DFT results

| Formula | Space group | Functional | Result |
|---|---|---|---|
| KAu2PO4 | I-42m, #121 | SevenNet-0 (machine-learned potential) | unit cell volume 245.4 Å³; number of atoms in the cell 16 |
| Nb-Co-Ni-Al compound NbCoNiAl | P4mm, #99 | PBE | unit cell volume 52.03 Å³; number of atoms in the cell 4; volume per atom 13.01 Å³ |
| strontium gallium osmium oxide SrGaOsO5 | C2/c, #15 | r2SCAN | unit cell volume (32 atoms) 418.2 Å³ |
| CmNi2 | Fd-3m, #227 | BLYP | unit cell volume 394.8 Å³; number of atoms in the cell 24 |